Cu2CoO3 (copper cobalt oxide) (Pmmn, no. 59) | DFT (r2SCAN) | maximum magnetic moment on an individual atom: 2.49 μ_B | magnetization: 0.00 T | ferromagnetic stabilization energy relative to the lowest competing magnetic order: -80 meV per magnetic atom
Sr2CuCrO3S (Pmmn, no. 59), spins parallel | DFT (r2SCAN) | net spin moment: 0.38 μB per atom
Ba4Au3Al (Pmm2) | DFT (r2SCAN) | second-order elastic constant C11: 40.4 GPa | second-order elastic constant C12: 24.8 GPa | second-order elastic constant C13: 22.6 GPa | second-order elastic constant C22: 54.1 GPa | second-order elastic constant C23: 18.1 GPa | second-order elastic constant C33: 33.0 GPa
CrGeO4 (I41md, no. 109), (100)-oriented surface, 9.3 Å film | HSE03 (remark: doubtful) | calculated E_gap: 0.69 eV
Sr2NiHfS5 (strontium nickel hafnium sulfide) (Cmc21, no. 36) | DFT (r2SCAN) | E_hull: 52 meV/atom | E_coh per atom: 5.03 eV per atom | mass density: 4.70 g/cm3 | E_form (SOC): -1.767 eV per atom
a-Si0.71Al0.19La0.1O1.01N0.57 | r2SCAN+rVV10 (remark: a learned potential made the glass) | ρ: 3.261 g/cm3 | E-modulus: 128.867 GPa | mean coordination of the cations: 4.345 | average bond distance: 1.848 angstrom | per-atom formation energy: -2.342 eV per atom
CaY2S3 (calcium yttrium sulfide) (Immm, no. 71) | DFT (r2SCAN) | mean Bader atomic volume of calcium: 12.8 Å³ | mean Bader atomic volume of yttrium: 15.5 Å³ | mean Bader atomic volume of sulfur: 28.5 Å³
Mo4TiSe8Te2 (P3m1, no. 156) | vdW-DF-C09 (remark: doubtful: it includes the strain energy of another functional's geometry) | heat of formation: -0.54 eV per atom